Computed values

formula; symmetry; functional; result
CdIn4Sb4S; R3m; r2SCAN+rVV10; "mean linear thermal expansion at 300 K in the full quasi-harmonic approximation by r2SCAN 5.9 10⁻⁶/K; share of the positive part of the expansion at 300 K that modes with a negative Grüneisen parameter cancel, by r2SCAN 33 %; highest thermal expansion in any direction at 300 K by r2SCAN 6.2 10⁻⁶/K; lowest thermal expansion in any direction at 300 K by r2SCAN 4.5 10⁻⁶/K; thermal expansion along the least expanding axis at 300 K by r2SCAN with dispersion forces 4.5 10⁻⁶/K"
Sc4Ir7Ge6; Im-3m; r²SCAN; "mean linear thermal expansion at 300 K in the full quasi-harmonic approximation by r2SCAN 8.9 10⁻⁶/K; share of the positive part of the expansion at 300 K that modes with a negative Grüneisen parameter cancel, by r2SCAN 0.00 %; mismatch between 8 × 10⁻⁶/K and the mean linear thermal expansion from 300 to 1000 K by r2SCAN 0.9 10⁻⁶/K"
beta-manganese monoselenide; -; r²SCAN; "mean linear thermal expansion at 300 K in the full quasi-harmonic approximation by r2SCAN 3.1 10⁻⁶/K; share of the positive part of the expansion at 300 K that modes with a negative Grüneisen parameter cancel, by r2SCAN 68 %"